1. ordered Si0.5Ge0.5 in P3m1: DFT (PBEsol) conventional cell volume 169.9 Å³, number of atoms in the cell 8, volume per atom 21.24 Å³
2. Sn2PtSe6 in P-31m: r²SCAN+rVV10 conventional cell volume 226.7 Å³, number of formula units Z 1
3. Ba2PtTe in Fm-3m: r2SCAN meta-GGA conventional cell volume (Z = 4) 532.8 Å³
4. AsCl6K2Tl in R3: r2SCAN meta-GGA conventional cell volume (hexagonal axes) 944.7 Å³, number of atoms in the cell 30
5. Cl2H2O2PbSr in Cm: HSE03 conventional cell volume 292.6 Å³, number of atoms in the cell 16, volume per atom 18.29 Å³
6. C14H18Br2I2N2 in P-1: r²SCAN+rVV10 conventional cell volume 449.2 Å³, number of atoms in the cell 38
7. Ge2W in P6_222: SG4 conventional cell volume (Z = 3) 134.2 Å³, volume per atom 14.91 Å³
8. Co5Ge6RuZr in Cmm2: MACE-MPA-0 (machine-learned potential) conventional cell volume (26 atoms) 357.2 Å³